AM05 run on CuInSn2 (space group #123) finished: unit cell volume = 88.97 Å³, number of formula units Z = 1
r2SCAN run on Dy2InGe2 (space group #127) finished: unit cell volume (Z = 2) = 224.8 Å³